First-principles data

compound  symmetry  method  remark  result
TaNbNi  P4/nmm  GGA-PBEsol  -  volume of the conventional unit cell 91.09 Å³; number of formula units Z 2
Ta2WB2  P4/mbm  r²SCAN  -  volume of the conventional unit cell (10 atoms) 121.6 Å³; volume per atom 12.16 Å³
Mn2Fe4AlIn5  I4/mmm  HSE12  doubtful: it relaxed to a cell whose proportions differ from the given one's by over 8%  volume of the conventional unit cell 435.3 Å³; number of formula units Z 2
cubic silver molybdate  -  BEEF-vdW  -  volume of the conventional unit cell 866.9 Å³; number of atoms in the cell 56